DFT results

Si7C in P-43m by DFT (r2SCAN) -> volume V at T = 300 K 17.41 Å3/atom, density at 300 K 2.49 g/cm^3, static bulk modulus B_0 113 GPa, bulk modulus K at T = 0 K 111 GPa, bulk modulus K at T = 300 K 110 GPa, heat capacity at constant pressure (T = 300 K) 152.0 J/(mol K)
In2O6SnZn in R3 by DFT (r2SCAN) -> volume V at T = 300 K 12.18 Å3/atom, density at 300 K 6.95 g/cm^3, static bulk modulus B_0 163 GPa, bulk modulus K at T = 0 K 158 GPa, bulk modulus K at T = 300 K 155 GPa, heat capacity at constant pressure (T = 300 K) 199 J/(mol K)